DFT results

crystal, symmetry, functional, reflectance at 58.4 nm by TDDFT [%], reflectance at 30.4 nm by TDDFT [%], depth of absorption at 58.4 nm by TDDFT [nm], depth of absorption at 30.4 nm by TDDFT [nm]
Si₃C₄P, "P-43m, #215", r2SCAN, 43.8, 0.88, 8.8, 47.8